DFT results

Calculations on the crystalline Re–ZrO2 interface, with 7 O/nm² at the interface with r2SCAN with HSE06 band edges (remark: a learned potential made the glass; doubtful) yield a hole injection barrier of 3.245 eV.